According to a calculation of effective masses (r2SCAN on HSE06's structure, without spin-orbit coupling), Ga2AlAsTe3 [Cm, No. 8] has a m*_DOS,e of 0.17 m_0, a hole DOS mass of 1.95 m_0, a ⟨m_h*⟩ of 0.58 m_0, a minimum interband spacing to the next-higher band over near-edge electron states of 0.47 eV, a minimum directional electron effective mass of 0.14 m_0 and a largest principal value of the conduction-band effective mass tensor of 0.28 m_0.